Simulation summary

Nb3HfO8 [C222] / SevenNet-0 (machine-learned potential) (remark: doubtful: it relaxed to a cell whose proportions differ from the given one's by over 8%) / unit cell volume 325.2 Å³ / number of formula units Z 2
Cd4 Ge1 Te5 [R-3m, no. 166] / PBEsol / cell volume V (hexagonal axes, 30 atoms) 800.5 Å³
MnFeSi2 [Fm-3m] / r²SCAN / unit cell volume (Z = 4) 165.4 Å³
F6 K2 La1 Na1 [I4/m, no. 87] / r²SCAN / unit cell volume (20 atoms) 350.3 Å³ / volume per atom 17.51 Å³